DFT results

Compound	Space group	Theory	Remark	Energy above hull [meV/atom]	States at Fermi level [per eV per atom]	Unenhanced Sommerfeld coefficient [mJ/(mol K²)]	Density [g/cm³]	Formation energy with spin-orbit coupling [eV/atom]
Er5Au2Sb	I4/mcm	r2SCAN	4f levels left out	10	0.75	14.16	11.05	-0.896